## Li₂CuSbS₄ (I4̄2m)
DFT (r2SCAN) results
net magnetic moment: 0.00 μB per atom

## Na₂BaWF₈ (P1̄)
r2SCAN+U results
net magnetic moment: 0.00 μB per atom

## Pb(VO)₂(PO₄)₂ (P2₁/c)
r2SCAN+U results
net magnetic moment: 0.00 μB per atom

## Ca₆PtSb₂ (P6̄2m)
r2SCAN+rVV10 results
net magnetic moment: 0.08 μB per atom